DFT results

With r²SCAN, we obtain for NiIn3 (space group P42/mnm, No. 136) a cell volume V of 337.6 Å³ and a number of formula units Z of 4. Calculations on K3CdIn3Br8 (space group R-3m, No. 166) with r²SCAN+rVV10 yield a volume of the unit cell (hexagonal axes) of 1652 Å³ and a number of atoms in the cell of 45. With PBEsol, we obtain for NiCu3 (space group Pmm2) a cell volume (4 atoms) of 44.28 Å³ and a volume per atom of 11.07 Å³. Calculations on InGaPSb (space group Pmm2) with PBE+D3(BJ) yield a unit cell volume (4 atoms) of 109.3 Å³. With PBEsol, we obtain for In2GaAlAs4 (space group R3m, No. 160) a conventional cell volume (hexagonal axes) of 611.7 Å³ and a number of atoms in the cell of 24. With r²SCAN, we obtain for Cs2TlSrBr5 (space group Cmc21) a volume of the unit cell of 1527 Å³ and a number of atoms in the cell of 36. With r²SCAN+D3(BJ), we obtain for 1T-zirconium disulfide a unit-cell volume of 68.20 Å³ and a number of atoms in the cell of 3. With r²SCAN, we obtain for RhPt3In (space group Cmcm, No. 63) a unit-cell volume (Z = 4) of 315.0 Å³. With GAM, we obtain for Cu2HgSiS4 (space group I-42m, No. 121) a cell volume (Z = 2) of 329.5 Å³. Calculations on PrPd2Sb2 (space group I4/mmm, No. 139) with MACE-MPA-0 (machine-learned potential) yield a unit-cell volume of 230.0 Å³ and a number of formula units Z of 2. With PBE, we obtain for tetragonal BaTiO3 (space group P4mm) a volume of the unit cell (5 atoms) of 67.15 Å³ and a volume per atom of 13.43 Å³. Calculations on NiCdSn2 (space group P-3m1, No. 164) with vdW-DF2 yield a cell volume (4 atoms) of 101.7 Å³.